Computed values

YNi2Si (space group Pnma) was studied in r²SCAN, where its g(E_F) equals 0.46 per eV per atom.

PdNi3Au3In5 (space group P3m1) was studied in PBEsol+DMFT, where its computed VBM–CBM gap equals 0.00 eV.